First-principles data

Crystal, Space group, Theory, Remark, Result
wurtzite CdS, P63mc, MACE-MPA-0 (machine-learned potential), -, conventional cell volume 105.3 Å³; number of formula units Z 2
TaMo2GeSi5, Cm, PBEsol, -, cell volume V (18 atoms) 251.0 Å³; volume per atom 13.95 Å³
Pd7LiCu4, Pmm2, PBEsol, -, unit cell volume 160.9 Å³; number of atoms in the cell 12
AgAu3In4O8, R-3m, PBEsol, -, unit-cell volume (hexagonal axes) 702.2 Å³; number of formula units Z 3
Ca2InNbO6, P21/c, PBE+D3, -, unit cell volume (Z = 2) 251.0 Å³
Sn3HgSeTe3, Amm2, LDA, -, unit cell volume (16 atoms) 457.3 Å³
KS2, I-42d, r2SCAN+rVV10, -, cell volume V 1334 Å³; number of formula units Z 16
Sn2S3Se, Pmc21, SevenNet-l3i5+D3(BJ) (machine-learned potential), -, cell volume V 287.0 Å³; number of formula units Z 2; volume per atom 23.92 Å³
Re2MoS5Te, P3m1, r2SCAN+D3(BJ), doubtful, conventional cell volume 169.4 Å³; number of atoms in the cell 9
Be4IrAl, F-43m, LDA, -, volume of the unit cell (24 atoms) 219.9 Å³; volume per atom 9.164 Å³
Pr2US5, Pnma, r2SCAN, -, volume of the unit cell 744.0 Å³; number of atoms in the cell 32
LaPt, Cmcm, PBEsol, -, conventional cell volume (8 atoms) 194.6 Å³
Sc6As2PS3, C2/m, OFR2, -, cell volume V 443.9 Å³; number of formula units Z 2; volume per atom 18.49 Å³
Pd2PtZn2O8, C2/m, MACE-MPA-0 (machine-learned potential), -, unit-cell volume 309.8 Å³; number of atoms in the cell 26
Ga2AlAs3, C222, r2SCAN, -, unit cell volume 547.2 Å³; number of formula units Z 4
Ru3CuSi2, P4/mmm, PBEsol, -, unit cell volume (6 atoms) 74.39 Å³
ilmenite NaBiO3, R-3, PBEsol, -, "unit cell volume (hexagonal axes, 30 atoms) 435.0 Å³"
Y2V2Si3O12, I-42d, r2SCAN+U+rVV10, -, volume of the unit cell (152 atoms) 1716 Å³; volume per atom 11.29 Å³
MgCd5Se6, P3m1, PBEsol, -, cell volume (Z = 1) 333.7 Å³; volume per atom 27.81 Å³
ZnIn2PbCl6, R3, PET-MAD-S 1.6 (machine-learned potential), -, "unit cell volume (hexagonal axes, Z = 3) 854.4 Å³"
D019 Ti3In, -, r2SCAN+SOC, -, unit-cell volume 143.7 Å³; number of atoms in the cell 8
Au3Pt, I4/mmm, LDA, -, cell volume (8 atoms) 129.3 Å³; volume per atom 16.17 Å³
CuSiP2, Ima2, MACE-MPA-0 (machine-learned potential), -, conventional cell volume (32 atoms) 575.1 Å³
Rb2TeCl4Br2, I4/mmm, PET-OMat-S+D3(BJ) (machine-learned potential), -, unit cell volume (18 atoms) 569.6 Å³